DFT-PBEsol gives tetragonal TaVWRu (P4mm) a volume of the conventional unit cell of 59.54 Å³ and a number of atoms in the cell of 4.
DFT-r2SCAN gives monoclinic Sr2WTiO6 (C2/m) a volume of the conventional unit cell of 247.5 Å³, a number of formula units Z of 2 and a volume per atom of 12.38 Å³.